Computed values

According to r2SCAN+U, Cu3VO6 (space group Cmc21) has a G of 32 GPa and a modulus of elasticity in tension of 82 GPa.
At the r2SCAN meta-GGA level, CuMg4O5 (space group I4/mmm) shows a G of 115 GPa and a modulus of elasticity in tension of 283 GPa.
According to r2SCAN meta-GGA, La8InAl7O24 (space group Pm-3m) has a G of 130 GPa, a modulus of elasticity in tension of 321 GPa, a Poisson ratio (ν) of 0.24, a density of 6.64 g/cm^3, a bulk modulus of elasticity of 204 GPa and a universal elastic anisotropy index of 0.06.
According to r2SCAN meta-GGA, ErNbSi (space group P4/nmm) has a G of 53 GPa and a modulus of elasticity in tension of 138 GPa.
At the r2SCAN meta-GGA level, cubic AlTiCu2 (space group Fm-3m) shows a G of 67 GPa and a modulus of elasticity in tension of 175 GPa.
According to r2SCAN meta-GGA, orthorhombic RuCoCr2 (space group Immm) has a G of 88.7 GPa, a modulus of elasticity in tension of 225 GPa, a Poisson ratio (ν) of 0.27, a density of 8.53 g/cm^3, a bulk modulus of elasticity of 163 GPa and a universal elastic anisotropy index of 0.74.
At the r2SCAN meta-GGA level, Sc3Ag2Ga (space group P4/mmm) shows a G of 38.2 GPa, a modulus of elasticity in tension of 100 GPa, a Poisson ratio (ν) of 0.31, a density of 5.96 g/cm^3, a bulk modulus of elasticity of 88.0 GPa and a universal elastic anisotropy index of 1.3.
According to r2SCAN meta-GGA, Ti3CoC4 (space group Cmmm) has a G of 177 GPa and a modulus of elasticity in tension of 435 GPa.